Bi2Te2Se, sheet, bilayer, parallel stacking, Te over Se by PET-MAD-S 1.6+D3(BJ) (machine-learned potential) => bilayer binding energy 0.332 J m-2
Li2AuAs (No. 15) by HSEsol => net magnetization 0.0 μB per atom
face-centered tetragonal In, +2% [100] uniaxial strain by GGA-PBEsol => electron-phonon coupling constant λ 0.956, electron mean free path (EMFP) at 300 K 9.124 nm; vs measured: unstrained In (I4/mmm): electron–phonon coupling constant = 0.81 (empirical, from tunnelling, Tc and specific heat)
CsScCl3 (No. 194) by PBEsol, harmonic => PBEsol frequency of the lowest zone-center optical mode (imaginary given as negative) 41 1/cm, ω_max(Γ) (PBEsol, no NAC) 307 1/cm, PBEsol-calculated frequency of the lowest-lying cell-doubling phonon (negative for an unstable mode) 29 1/cm, PBEsol minimum phonon frequency ω_min (negative if imaginary, otherwise set to 0) 0 1/cm, PBEsol highest phonon frequency ω_max 319 1/cm, PBEsol mean phonon frequency ⟨ω⟩ 143 1/cm
LaHgCd (No. 187) by r²SCAN => formation energy -0.5 eV/atom
BN (No. 194) by LDA => energy difference ΔE with respect to the wurtzite phase 1719 meV atom⁻¹
LiCaBi (No. 189) by r²SCAN with spin-orbit coupling => r2SCAN spin splitting at the valence band maximum 0.000 meV, αR (VBM, r2SCAN) 0.00 eV Å, conduction-band-edge spin splitting calculated with r²SCAN 0.000 meV, αR (CBM, r2SCAN) 0.00 eV Å
YAu2Ge2 (No. 129) by r²SCAN => formation energy -0.5 eV/atom